Simulation summary

La2IrCu3Sn4 (No. 115) was studied in DFT-r2SCAN, where its ΔE_hull equals 54 meV atom⁻¹, its atomization energy per atom equals 4.48 eV/atom, its electronic DOS g(E_F) equals 0.47 per eV per atom, its bare linear specific-heat coefficient γ_b equals 11.0 mJ/(mol K²), its mass density equals 8.70 g/cm³ and its formation energy E_f calculated with spin–orbit coupling (SOC) equals -0.507 eV/atom. Within r²SCAN+rVV10, Rb2Ag3Cl8 (No. 123) is found to have a ΔE_hull of 49 meV atom⁻¹, an atomization energy per atom of 2.80 eV/atom, an electronic DOS g(E_F) of 0.21 per eV per atom, a bare linear specific-heat coefficient γ_b of 6.5 mJ/(mol K²) and a mass density of 3.86 g/cm³. Sr2Ga3Si (No. 69) was studied in DFT-r2SCAN, where its ΔE_hull equals 0.0 meV atom⁻¹, its atomization energy per atom equals 3.40 eV/atom, its electronic DOS g(E_F) equals 0.24 per eV per atom, its bare linear specific-heat coefficient γ_b equals 3.36 mJ/(mol K²) and its mass density equals 4.61 g/cm³. Within DFT-r2SCAN, Zr2N (No. 166) is found to have a ΔE_hull of 76 meV atom⁻¹, an atomization energy per atom of 6.69 eV/atom, an electronic DOS g(E_F) of 0.34 per eV per atom, a bare linear specific-heat coefficient γ_b of 2.40 mJ/(mol K²) and a mass density of 6.63 g/cm³. TiCrIrGa (No. 216) was studied in DFT-r2SCAN, where its ΔE_hull equals 96 meV atom⁻¹, its atomization energy per atom equals 5.09 eV/atom, its electronic DOS g(E_F) equals 0.61 per eV per atom, its bare linear specific-heat coefficient γ_b equals 5.72 mJ/(mol K²), its mass density equals 10.64 g/cm³ and its formation energy E_f calculated with spin–orbit coupling (SOC) equals -0.548 eV/atom. Within DFT-r2SCAN, Ba2Pd6InGa (R-3) is found to have a ΔE_hull of 54 meV atom⁻¹, an atomization energy per atom of 4.01 eV/atom, an electronic DOS g(E_F) of 0.23 per eV per atom, a bare linear specific-heat coefficient γ_b of 5.4 mJ/(mol K²) and a mass density of 8.14 g/cm³. Co2Sc3B2N3 (No. 139) was studied in DFT-r2SCAN, where its ΔE_hull equals 64 meV atom⁻¹, its atomization energy per atom equals 6.19 eV/atom, its electronic DOS g(E_F) equals 0.23 per eV per atom, its bare linear specific-heat coefficient γ_b equals 5.4 mJ/(mol K²) and its mass density equals 5.13 g/cm³. Zr5Sb4 (No. 193) was studied in DFT-r2SCAN, where its ΔE_hull equals 49 meV atom⁻¹, its atomization energy per atom equals 5.07 eV/atom, its electronic DOS g(E_F) equals 0.70 per eV per atom, its bare linear specific-heat coefficient γ_b equals 14.85 mJ/(mol K²), its mass density equals 7.82 g/cm³ and its formation energy E_f calculated with spin–orbit coupling (SOC) equals -0.776 eV/atom.